Computed values

Compound	Symmetry	System	Theory	Remark	Result
hexagonal Hf₃Ti	P6₃/mmc	-	r2SCAN	-	resistivity–mean free path product along the worst axis 15.2 ×10⁻¹⁶ Ω m²
trigonal Cs₂BaTa₆O₃Br₁₅	P3̄1c	-	HSE06	-	calculated energy gap for one spin direction 2.41 eV
triclinic C₁₈H₁₆BrFO₂	P1	-	r2SCAN+rVV10	-	average partial charge on carbon by Bader partitioning 0.12 e; average partial charge on hydrogen by Bader partitioning 0.07 e; average partial charge on oxygen by Bader partitioning -1.19 e; average partial charge on bromine by Bader partitioning -0.09 e; average partial charge on fluorine by Bader partitioning -0.68 e
Hf2C	Fd-3m	-	r2SCAN	-	400–700 nm absorption cross section per volume of a sphere in water in the small-particle limit 22 μm²/μm³; 700–1350 nm absorption cross section per volume of a sphere in water in the small-particle limit 5.5 μm²/μm³
monoclinic LiCe₂Br₆	C2/m	-	r2SCAN+rVV10	-	net moment μ_net of the free-standing layer 3 μB per formula unit; layer thickness between outermost atomic planes 4.20 Å; interlayer spacing in the crystal 6.26 Å; d_min (interlayer, atom to atom) 3.50 Å
Ga2NP	Cm	neutral Li interstitial, 24-atom cell, from the pure elements	WC	doubtful: it includes the strain energy of another functional's geometry	energy of formation 0.35 eV
tetragonal BaAg₈	I4/m	-	r2SCAN	-	formation energy from the elements -0.02 eV atom⁻¹
In₄Se₃S	-	2D slab	r2SCAN+D4	doubtful	electron affinity 4.29 eV
YIn2GaS6	C2/c	-	r2SCAN+rVV10	-	energy above the convex hull 91 meV atom⁻¹; cohesive energy Ec 4.23 eV atom⁻¹; ρ_calc 3.96 g cm⁻³
orthorhombic Zr₂AgC	Cmcm	-	r2SCAN	-	compression modulus 136 GPa
rhombohedral Tl₄Pm₃YS₈	R3̄m	-	r2SCAN+rVV10 shifted to the HSE06 gap	4f levels left out	calculated excess of the optical onset over the energy gap 0.92 eV; optical absorption edge at 10 μm⁻¹ (direct transitions only) 3.78 eV; linear absorption coefficient (direct transitions, 589 nm) 0.00 per μm; ideal solar cell efficiency for a 0.5 μm thick absorber with direct absorption only 3.0 %
tetragonal ZrCd	P4/nmm	-	r2SCAN+SOC	-	volume 21.8 Å³/atom